DFT results

r²SCAN gives Zr4O (space group Cmce) a shear modulus of elasticity of 58.7 GPa, a modulus of elasticity of 152 GPa, a Poisson ratio of 0.30, a calculated density of 6.59 g/cc, a hydrostatic bulk modulus of 123 GPa and an elastic anisotropy (universal index) of 0.52.

r²SCAN predicts that Fe7Co (space group P2/m) has a shear modulus of elasticity of 71.4 GPa, a modulus of elasticity of 190 GPa, a Poisson ratio of 0.33, a calculated density of 8.06 g/cc and an elastic anisotropy (universal index) of 1.2.

r2SCAN+rVV10 predicts that Ag2BeSnTe4 (space group I-42m) has a shear modulus of elasticity of 16 GPa and a modulus of elasticity of 43 GPa.

r²SCAN gives ScVGe (space group I4/mmm) a shear modulus of elasticity of 60 GPa and a modulus of elasticity of 149 GPa.

r²SCAN predicts that HfAuAl (space group P-6m2) has a shear modulus of elasticity of 74.4 GPa, a modulus of elasticity of 191 GPa, a Poisson ratio of 0.28, a calculated density of 12.4 g/cc, a hydrostatic bulk modulus of 144 GPa and an elastic anisotropy (universal index) of 0.12.

r2SCAN+rVV10 predicts that AgCuAl2Te2Se2 (space group C2) has a shear modulus of elasticity of 22 GPa and a modulus of elasticity of 58 GPa.

r²SCAN gives Ti8GaC4 (space group I4/m) a shear modulus of elasticity of 71.7 GPa, a modulus of elasticity of 186 GPa, a Poisson ratio of 0.30, a calculated density of 4.80 g/cc, a hydrostatic bulk modulus of 152 GPa and an elastic anisotropy (universal index) of 4.2.

r²SCAN predicts that Sr3MgTcO6 (space group R-3c) has a shear modulus of elasticity of 66 GPa and a modulus of elasticity of 166 GPa.

r²SCAN gives MgZrRuRh (space group F-43m) a shear modulus of elasticity of 72.7 GPa, a modulus of elasticity of 190 GPa, a Poisson ratio of 0.31, a calculated density of 8.26 g/cc, a hydrostatic bulk modulus of 163 GPa and an elastic anisotropy (universal index) of 0.03.

r²SCAN predicts that Fe4P3 (space group C2/m) has a shear modulus of elasticity of 99.5 GPa, a modulus of elasticity of 249 GPa, a Poisson ratio of 0.25, a calculated density of 6.42 g/cc, a hydrostatic bulk modulus of 164 GPa and an elastic anisotropy (universal index) of 0.49.

r²SCAN predicts that V4Rh (space group C2/m) has a shear modulus of elasticity of 85 GPa and a modulus of elasticity of 227 GPa.

r²SCAN gives Zr3In2N (space group P4132) a shear modulus of elasticity of 76 GPa and a modulus of elasticity of 193 GPa.

r2SCAN+U predicts that Mg2Mn3O8 (space group C2/m) has a shear modulus of elasticity of 50.8 GPa, a modulus of elasticity of 136 GPa, a Poisson ratio of 0.34, a calculated density of 4.31 g/cc, a hydrostatic bulk modulus of 123 GPa and an elastic anisotropy (universal index) of 9.7.

r2SCAN+rVV10 gives Ba2YGaS5 (space group Cmc2_1) a shear modulus of elasticity of 24.5 GPa, a modulus of elasticity of 62.7 GPa, a Poisson ratio of 0.28, a calculated density of 4.21 g/cc, a hydrostatic bulk modulus of 46.4 GPa and an elastic anisotropy (universal index) of 0.94.

r²SCAN predicts that Mn4Ni6CuGe6 (space group Im-3m) has a shear modulus of elasticity of 56 GPa and a modulus of elasticity of 147 GPa.

r²SCAN predicts that K2SbO2(PO4) (space group Pnma) has a shear modulus of elasticity of 14.4 GPa, a modulus of elasticity of 39.1 GPa, a Poisson ratio of 0.36, a calculated density of 3.54 g/cc, a hydrostatic bulk modulus of 41.1 GPa and an elastic anisotropy (universal index) of 34. When it is measured, the density is 3.53 g/cm³ (orthorhombic, X-ray density from cell).

r²SCAN predicts that AuZr7O16 (space group P1) has a shear modulus of elasticity of 97 GPa and a modulus of elasticity of 251 GPa.

r²SCAN gives AgZnCo4Se8 (space group F-43m) a shear modulus of elasticity of 29.6 GPa, a modulus of elasticity of 80.3 GPa, a Poisson ratio of 0.36, a calculated density of 6.57 g/cc, a hydrostatic bulk modulus of 93.4 GPa and an elastic anisotropy (universal index) of 0.00.

r²SCAN predicts that Y4NiAl (space group F-43m) has a shear modulus of elasticity of 27.0 GPa, a modulus of elasticity of 70.7 GPa, a Poisson ratio of 0.31, a calculated density of 4.84 g/cc, a hydrostatic bulk modulus of 61.1 GPa and an elastic anisotropy (universal index) of 0.02.

r²SCAN predicts that Zr4AgZn5 (space group P4/mmm) has a shear modulus of elasticity of 41.7 GPa, a modulus of elasticity of 111 GPa, a Poisson ratio of 0.33, a calculated density of 7.47 g/cc, a hydrostatic bulk modulus of 111 GPa and an elastic anisotropy (universal index) of 2.3.

r2SCAN+rVV10 gives pyroxene-type BiGaO3 a shear modulus of elasticity of 45 GPa and a modulus of elasticity of 117 GPa.

r²SCAN gives PdAu2Zn (space group I4/mmm) a shear modulus of elasticity of 26.0 GPa, a modulus of elasticity of 73.7 GPa, a Poisson ratio of 0.42, a calculated density of 14.7 g/cc, a hydrostatic bulk modulus of 149 GPa and an elastic anisotropy (universal index) of 1.6.

r2SCAN+U predicts that KSbO3-type Bi3Mn3O11 has a shear modulus of elasticity of 82 GPa and a modulus of elasticity of 211 GPa.

r²SCAN predicts that Hf2Co2Sn (space group Cmmm) has a shear modulus of elasticity of 63.0 GPa, a modulus of elasticity of 161 GPa, a Poisson ratio of 0.27, a calculated density of 11.4 g/cc, a hydrostatic bulk modulus of 118 GPa and an elastic anisotropy (universal index) of 0.29.

r²SCAN predicts that CaHf3N4 (space group R-3m) has a shear modulus of elasticity of 161 GPa and a modulus of elasticity of 390 GPa.

r2SCAN+rVV10 gives Cs8Cu16V7WSe32 (space group P1) a shear modulus of elasticity of 10 GPa and a modulus of elasticity of 27 GPa.

r2SCAN+U+rVV10 predicts that LiWCl6 (space group P1) has a shear modulus of elasticity of 9.2 GPa, a modulus of elasticity of 22.9 GPa, a Poisson ratio of 0.24, a calculated density of 3.58 g/cc, a hydrostatic bulk modulus of 14.5 GPa and an elastic anisotropy (universal index) of 0.65.

r²SCAN predicts that SrCuCrS3 (space group P2_1/m) has a shear modulus of elasticity of 38.1 GPa, a modulus of elasticity of 96.0 GPa, a Poisson ratio of 0.26, a calculated density of 4.33 g/cc, a hydrostatic bulk modulus of 64.4 GPa and an elastic anisotropy (universal index) of 1.2.

r²SCAN gives AuAsO3 (space group C2/m) a shear modulus of elasticity of 43.5 GPa, a modulus of elasticity of 116 GPa, a Poisson ratio of 0.34, a calculated density of 8.29 g/cc, a hydrostatic bulk modulus of 117 GPa and an elastic anisotropy (universal index) of 5.3.

r²SCAN predicts that Sr3Hg2 (space group P4/mbm) has a shear modulus of elasticity of 8.0 GPa, a modulus of elasticity of 21.7 GPa, a Poisson ratio of 0.36, a calculated density of 6.06 g/cc, a hydrostatic bulk modulus of 25.5 GPa and an elastic anisotropy (universal index) of 1.3.

r²SCAN predicts that Sr2ScCrAsO3 (space group P4/nmm) has a shear modulus of elasticity of 49.9 GPa, a modulus of elasticity of 126 GPa, a Poisson ratio of 0.26, a calculated density of 4.92 g/cc, a hydrostatic bulk modulus of 87.6 GPa and an elastic anisotropy (universal index) of 0.34.

r²SCAN gives Pd3PtGe4 (space group Pm) a shear modulus of elasticity of 56.3 GPa, a modulus of elasticity of 149 GPa, a Poisson ratio of 0.32, a calculated density of 10.3 g/cc, a hydrostatic bulk modulus of 141 GPa and an elastic anisotropy (universal index) of 0.81.